## Zr3Te in I-4
r²SCAN, from the Fermi surface results
mean plasma energy ħω_p: 1.36 eV